DFT results

We ran r²SCAN with the gap of HSE06, with independent particles on CaVO<sub>2</sub> (No. 166) and found that its imaginary part of the film's refractive index at 248 nm is 1.03 and its thin-film refractive index (n) at λ = 248 nm is 1.73.
When MnGa2 (P4/mmm) is calculated with r²SCAN, with independent particles, the imaginary part of the film's refractive index at 248 nm is 2.90 and the thin-film refractive index (n) at λ = 248 nm is 2.21.
When Hg<sub>2</sub>ZnTe<sub>3</sub> (No. 119) is calculated with r²SCAN with the gap of HSE06, with independent particles, the imaginary part of the film's refractive index at 248 nm is 1.83 and the thin-film refractive index (n) at λ = 248 nm is 2.58.